We ran r2SCAN+rVV10 on CsPdTe (space group C2/m, No. 12) and found that its perceptual lightness L* is 49, its a* (CIELAB colour) is 15, its b* value is -8 and its chroma in the CIE L*a*b* colour space is 17.
We ran r2SCAN on Nb2Ru5GaB2 (space group P4/mbm) and found that its perceptual lightness L* is 79, its a* (CIELAB colour) is 0.00, its b* value is 2 and its chroma in the CIE L*a*b* colour space is 2.
When Y4Mg3Au (space group P4/mmm, No. 123) is calculated with r2SCAN, the perceptual lightness L* is 77, the a* (CIELAB colour) is 1, the b* value is 3 and the chroma in the CIE L*a*b* colour space is 3.
When Zn7Al6 (space group R-3m, No. 166) is calculated with r2SCAN, the perceptual lightness L* is 96, the a* (CIELAB colour) is 0.00, the b* value is 0.00 and the chroma in the CIE L*a*b* colour space is 0.00.
We ran r2SCAN on ScMg2Cu3 (space group P4/mmm, No. 123) and found that its perceptual lightness L* is 86, its a* (CIELAB colour) is -5, its b* value is 17 and its chroma in the CIE L*a*b* colour space is 18.
When TaRuIrGa (space group I-4m2, No. 119) is calculated with r2SCAN, the perceptual lightness L* is 75, the a* (CIELAB colour) is 2, the b* value is -4 and the chroma in the CIE L*a*b* colour space is 4.
We ran r2SCAN on LaYScMg (space group F-43m, No. 216) and found that its perceptual lightness L* is 80, its a* (CIELAB colour) is 4, its b* value is -1 and its chroma in the CIE L*a*b* colour space is 4.
We ran r2SCAN on Co2RuZnN (space group P4/mmm) and found that its perceptual lightness L* is 79, its a* (CIELAB colour) is 1, its b* value is 11 and its chroma in the CIE L*a*b* colour space is 11.